Calculated properties

Q: What does r2SCAN + spin-orbit coupling give for electron transport in tetragonal ClLaO [P4/nmm, No. 129]?
A: The thermoelectric power at 300 K and a carrier density of 1e+18 cm⁻³ is -467 uV/K, the thermoelectric power at 300 K and a carrier density of 1e+19 cm⁻³ is -273 uV/K, the thermoelectric power at 300 K and a carrier density of 1e+20 cm⁻³ is -106 uV/K and the thermoelectric power at 300 K and a carrier density of 1e+21 cm⁻³ is -25 uV/K.

Q: What does HSE06 + spin-orbit coupling give for holes in α-Hf2O9P2 [C2/m, No. 12]?
A: The thermoelectric power at 300 K and a carrier density of 1e+18 cm⁻³ is 707 uV/K, the thermoelectric power at 300 K and a carrier density of 1e+19 cm⁻³ is 509 uV/K, the thermoelectric power at 300 K and a carrier density of 1e+20 cm⁻³ is 311 uV/K and the thermoelectric power at 300 K and a carrier density of 1e+21 cm⁻³ is 125 uV/K.

Task: estimate the DFT-HSE06 result for holes in O10Sc2Se3 [P21/c, No. 14] (remark: The holes are so heavy that they may hop rather than move in bands, which the calculation assumes).
Answer: thermoelectric power at 300 K and a carrier density of 1e+18 cm⁻³ 697 uV/K, thermoelectric power at 300 K and a carrier density of 1e+19 cm⁻³ 499 uV/K, thermoelectric power at 300 K and a carrier density of 1e+20 cm⁻³ 300 uV/K and thermoelectric power at 300 K and a carrier density of 1e+21 cm⁻³ 104 uV/K

Q: What does HSE06 + spin-orbit coupling give for holes in tetragonal AgO?
A: The thermoelectric power at 300 K and a carrier density of 1e+18 cm⁻³ is 644 uV/K, the thermoelectric power at 300 K and a carrier density of 1e+19 cm⁻³ is 447 uV/K, the thermoelectric power at 300 K and a carrier density of 1e+20 cm⁻³ is 254 uV/K and the thermoelectric power at 300 K and a carrier density of 1e+21 cm⁻³ is 101 uV/K.

Task: estimate the HSE06 + spin-orbit coupling result for electrons in MgAs2O6 [P-31m].
Answer: thermoelectric power at 300 K and a carrier density of 1e+18 cm⁻³ -371 uV/K, thermoelectric power at 300 K and a carrier density of 1e+19 cm⁻³ -184 uV/K and thermoelectric power at 300 K and a carrier density of 1e+20 cm⁻³ -55 uV/K

Q: What does r2SCAN + spin-orbit coupling give for electrons in Ag2SeF6 [C2/m]?
A: The thermoelectric power at 300 K and a carrier density of 1e+18 cm⁻³ is -554 uV/K, the thermoelectric power at 300 K and a carrier density of 1e+19 cm⁻³ is -358 uV/K, the thermoelectric power at 300 K and a carrier density of 1e+20 cm⁻³ is -189 uV/K and the thermoelectric power at 300 K and a carrier density of 1e+21 cm⁻³ is -98 uV/K.

Q: What does r2SCAN + spin-orbit coupling give for electron transport in CuKS3Th [Cmcm, No. 63]?
A: The thermoelectric power at 300 K and a carrier density of 1e+18 cm⁻³ is -506 uV/K, the thermoelectric power at 300 K and a carrier density of 1e+19 cm⁻³ is -311 uV/K, the thermoelectric power at 300 K and a carrier density of 1e+20 cm⁻³ is -136 uV/K and the thermoelectric power at 300 K and a carrier density of 1e+21 cm⁻³ is -36 uV/K.

Q: What does r2SCAN + spin-orbit coupling give for electrons in DySI [Pmmn]?
A: The thermoelectric power at 300 K and a carrier density of 1e+18 cm⁻³ is -613 uV/K, the thermoelectric power at 300 K and a carrier density of 1e+19 cm⁻³ is -419 uV/K, the thermoelectric power at 300 K and a carrier density of 1e+20 cm⁻³ is -253 uV/K and the thermoelectric power at 300 K and a carrier density of 1e+21 cm⁻³ is -116 uV/K.

Q: What does HSE06 + spin-orbit coupling give for holes in As2CuGa3Se2 [P-4m2, No. 115]?
A: The thermoelectric power at 300 K and a carrier density of 1e+18 cm⁻³ is 451 uV/K, the thermoelectric power at 300 K and a carrier density of 1e+19 cm⁻³ is 269 uV/K, the thermoelectric power at 300 K and a carrier density of 1e+20 cm⁻³ is 128 uV/K and the thermoelectric power at 300 K and a carrier density of 1e+21 cm⁻³ is 37 uV/K.

Q: What does r2SCAN + spin-orbit coupling give for holes in H4K2Zn [Pnma, No. 62]?
A: The thermoelectric power at 300 K and a carrier density of 1e+18 cm⁻³ is 641 uV/K, the thermoelectric power at 300 K and a carrier density of 1e+19 cm⁻³ is 443 uV/K, the thermoelectric power at 300 K and a carrier density of 1e+20 cm⁻³ is 250 uV/K and the thermoelectric power at 300 K and a carrier density of 1e+21 cm⁻³ is 83 uV/K.

Task: estimate the DFT-HSE06 result for holes in cubic AlNdO3.
Answer: thermoelectric power at 300 K and a carrier density of 1e+18 cm⁻³ 633 uV/K, thermoelectric power at 300 K and a carrier density of 1e+19 cm⁻³ 435 uV/K, thermoelectric power at 300 K and a carrier density of 1e+20 cm⁻³ 243 uV/K and thermoelectric power at 300 K and a carrier density of 1e+21 cm⁻³ 89 uV/K

Q: What does HSE06 + spin-orbit coupling give for electrons in α-V2O5 [Pmmn]?
A: The thermoelectric power at 300 K and a carrier density of 1e+18 cm⁻³ is -646 uV/K, the thermoelectric power at 300 K and a carrier density of 1e+19 cm⁻³ is -448 uV/K, the thermoelectric power at 300 K and a carrier density of 1e+20 cm⁻³ is -254 uV/K and the thermoelectric power at 300 K and a carrier density of 1e+21 cm⁻³ is -94 uV/K.

Task: estimate the r2SCAN + spin-orbit coupling result for electron transport in stannite Ag2CdGeSe4 [I-42m, No. 121] (remark: The undoped crystal's own electrons and holes change the coefficient by 10 μV/K or more up to 10¹⁸ per cm³ at 600 K and up to 10¹⁹ at 900 K, and the second set's often at heavier doping and lower temperature too. Those values hang on the gap, and on giving electrons and holes the same relaxation time. r2SCAN usually makes a gap too narrow. HSE06 gives these bands a gap of 0.81 eV).
Answer: thermoelectric power at 300 K and a carrier density of 1e+18 cm⁻³ -162 uV/K and thermoelectric power at 300 K and a carrier density of 1e+19 cm⁻³ -56 uV/K

Q: What does r2SCAN+U + spin-orbit coupling give for electron transport in BaF6Ni [R-3m, No. 166]?
A: The thermoelectric power at 300 K and a carrier density of 1e+18 cm⁻³ is -818 uV/K, the thermoelectric power at 300 K and a carrier density of 1e+19 cm⁻³ is -619 uV/K, the thermoelectric power at 300 K and a carrier density of 1e+20 cm⁻³ is -421 uV/K and the thermoelectric power at 300 K and a carrier density of 1e+21 cm⁻³ is -227 uV/K.

Task: estimate the r2SCAN + spin-orbit coupling result for electron transport in La3N2Sb [Pmmn, No. 59] (remark: The undoped crystal's own electrons and holes change the coefficient by 10 μV/K or more up to 10¹⁸ per cm³ at 300 K, up to 10¹⁹ at 600 K and up to 10²⁰ at 900 K, and the second set's often at heavier doping and lower temperature too. Those values, of which some even have their sign reversed, hang on the gap, and on giving electrons and holes the same relaxation time. r2SCAN usually makes a gap too narrow. HSE06 gives these bands a gap of 0.25 eV).
Answer: thermoelectric power at 300 K and a carrier density of 1e+18 cm⁻³ -248 uV/K, thermoelectric power at 300 K and a carrier density of 1e+19 cm⁻³ -174 uV/K and thermoelectric power at 300 K and a carrier density of 1e+20 cm⁻³ -54 uV/K

Q: What does HSE06 + spin-orbit coupling give for electron transport in epsilon-O5PV [Cc, No. 9]?
A: The thermoelectric power at 300 K and a carrier density of 1e+18 cm⁻³ is -638 uV/K, the thermoelectric power at 300 K and a carrier density of 1e+19 cm⁻³ is -441 uV/K, the thermoelectric power at 300 K and a carrier density of 1e+20 cm⁻³ is -255 uV/K and the thermoelectric power at 300 K and a carrier density of 1e+21 cm⁻³ is -131 uV/K.